DFT results

Formula	Space group	Functional	Result
tetragonal Zr3Nb6Ga	#99	PBE	conventional cell volume 193.2 Å³; number of atoms in the cell 10
Pd5Ag2Si3	Pm	r2SCAN	cell volume (40 atoms) 594.4 Å³
rhombohedral Li2CuRh3S6	#148	WC	unit-cell volume (hexagonal axes, Z = 3) 546.5 Å³; volume per atom 15.18 Å³
orthorhombic HfVC	#31	PET-OMat-S (machine-learned potential)	volume of the unit cell 81.96 Å³; number of formula units Z 2; volume per atom 13.66 Å³
hexagonal cobalt monoboride	#194	PBEsol	unit cell volume 31.80 Å³; number of atoms in the cell 4; volume per atom 7.949 Å³
cubic Mn4Rh4Bi3Sb	#215	SevenNet-l3i5 (machine-learned potential)	volume of the conventional unit cell (Z = 1) 239.8 Å³
tetragonal SiSH2	#123	rev-vdW-DF2	conventional cell volume (Z = 1) 49.44 Å³
Ba4Co2Sc2O11	Cm	r²SCAN+U	cell volume V 575.7 Å³; number of atoms in the cell 38
Ba2Y2LiCuSe6	Pm	r2SCAN	cell volume 331.2 Å³; number of atoms in the cell 12; volume per atom 27.60 Å³
rhombohedral In5ScN6	#146	r2SCAN	volume of the conventional unit cell (hexagonal axes) 556.0 Å³; number of formula units Z 3; volume per atom 15.44 Å³
CsTaW6SbO24(NO2)	P1	r²SCAN+U	unit-cell volume 550.1 Å³; number of atoms in the cell 36
monoclinic La2CrMoO8	#5	MACE-MPA-0 (machine-learned potential)	unit-cell volume (24 atoms) 328.1 Å³
monoclinic KBaB5O9	#14	SCAN	volume of the unit cell 791.7 Å³; number of atoms in the cell 64
Na2NiH4	I4/mmm	PBEsol	cell volume V (14 atoms) 134.5 Å³
rhombohedral Tl3PrTe4	#166	r2SCAN	conventional cell volume (hexagonal axes, 48 atoms) 1692 Å³
cubic Ca2BiO4	#227	r2SCAN	unit cell volume (Z = 8) 871.9 Å³
CaY2HfN4	P2/m	r2SCAN	conventional cell volume 109.9 Å³; number of atoms in the cell 8
tetragonal Cs2SnCdI6	#83	PBE	cell volume 461.7 Å³; number of formula units Z 1; volume per atom 46.17 Å³
orthorhombic NbW3Si8	#47	r2SCAN	unit cell volume (12 atoms) 164.3 Å³
orthorhombic Ag2SbS3	#44	PBEsol	unit cell volume 278.5 Å³; number of atoms in the cell 12
tetragonal Nb3Mn2Ag	#123	HSE06	volume of the conventional unit cell (Z = 1) 92.44 Å³; volume per atom 15.41 Å³
monoclinic Al2BNP2	#8	PBEsol	volume of the unit cell 166.1 Å³; number of atoms in the cell 12
cubic Nb3Sb	#223	PBE	cell volume (8 atoms) 148.3 Å³; volume per atom 18.53 Å³
Rb2K3WO6	C2/m	r2SCAN	unit cell volume 437.3 Å³; number of atoms in the cell 24